Computed values

When Mg2Cu (Fddd, No. 70) is calculated with optB88-vdW, the unit cell volume (Z = 16) is 864.5 Å³.

When rock salt NaF (Fm-3m, No. 225) is calculated with PET-MAD-S 1.6 (machine-learned potential), the unit cell volume (Z = 4) is 97.16 Å³.

We ran DFT-PBEsol on Bi3Sb2S2 (C2/m, No. 12) and found that its cell volume is 413.1 Å³ and its number of atoms in the cell is 14.

We ran HSEsol+SOC on HfGaSe (P4/nmm, No. 129) and found that its volume of the conventional unit cell (6 atoms) is 110.0 Å³.

When Cr3FeCo4 (I4/mmm, No. 139) is calculated with PET-OMat-S (machine-learned potential), the conventional cell volume (Z = 2) is 174.4 Å³.

When In4Sb2Se9 (Cm, No. 8) is calculated with PET-OMAD-S+D3(BJ) (machine-learned potential), the conventional cell volume (Z = 2) is 715.9 Å³ and the volume per atom is 23.86 Å³.

When Zr2FePd (Fm-3m, No. 225) is calculated with DFT (r2SCAN), the unit cell volume (Z = 4) is 284.0 Å³.

We ran DFT-PBE on Na2Co3Au (P6_3/mmc, No. 194) and found that its conventional cell volume (12 atoms) is 191.0 Å³.

When SnWS4 (P2/m, No. 10) is calculated with rev-vdW-DF2, the conventional cell volume (Z = 1) is 126.4 Å³.

We ran DFT-PBEsol on SrRhH3 (Pm-3m, No. 221) and found that its conventional cell volume (Z = 1) is 51.90 Å³.

We ran rigid-ion Morse (force field) on ZrTi3O8 (Cmmm) and found that its unit-cell volume is 265.0 Å³, its number of atoms in the cell is 24 and its volume per atom is 11.04 Å³.

We ran PBEsol+U on OsRuFe2P8 (C2/m, No. 12) and found that its volume of the unit cell (24 atoms) is 321.4 Å³.

When Sr2ZnPAs (Cmc2_1, No. 36) is calculated with PET-OMAD-S+D3(BJ) (machine-learned potential), the volume of the conventional unit cell is 485.7 Å³ and the number of formula units Z is 4.

We ran DFT (r2SCAN) on TaNi2Pt5 (Pbam, No. 55) and found that its unit cell volume (16 atoms) is 230.9 Å³.

We ran MACE-MPA-0 (machine-learned potential) on perovskite CdVO3 (Pnma, No. 62) and found that its cell volume V is 224.7 Å³ and its number of atoms in the cell is 20.

When Ni2TaSi (P4mm, No. 99) is calculated with PET-OMat-S (machine-learned potential), the conventional cell volume is 51.34 Å³, the number of formula units Z is 1 and the volume per atom is 12.84 Å³.

When YScIn2N4 (R-3m, No. 166) is calculated with DFT (r2SCAN), the unit cell volume (hexagonal axes, 24 atoms) is 308.2 Å³.

When ZrZnPbAl (Pmmm) is calculated with GAM, the unit cell volume is 79.51 Å³ and the number of formula units Z is 1.

When Sr4SeS3 (Pm-3m, No. 221) is calculated with PET-OMat-S (machine-learned potential), the volume of the conventional unit cell is 230.1 Å³ and the number of formula units Z is 1.

When Ga7Ta8ReF48 (P1) is calculated with DFT (r2SCAN), the unit cell volume is 1022 Å³ and the number of formula units Z is 1.

We ran r²SCAN+rVV10 on BeInAsTe (R3m, No. 160) and found that its unit-cell volume (hexagonal axes) is 305.5 Å³ and its number of atoms in the cell is 12.

We ran DFT (r2SCAN) on KClF4 (I4/mcm, No. 140) and found that its unit cell volume (24 atoms) is 395.0 Å³.

We ran DFT (r2SCAN) on KSc(SeO3)2 (Pnma, No. 62) and found that its conventional cell volume (40 atoms) is 610.8 Å³ and its volume per atom is 15.27 Å³.

When In2TiN3 (Cmmm, No. 65) is calculated with hybrid DFT (HSE06), the unit-cell volume (24 atoms) is 280.2 Å³.